Calculated properties

Na2PdCl5 (#2) was studied in r2SCAN+rVV10, where its interband spacing to the next-higher band at the electron band edge equals 0.25 eV and its energy separation between the highest and second-highest valence bands at the VBM k-point equals 0.21 eV.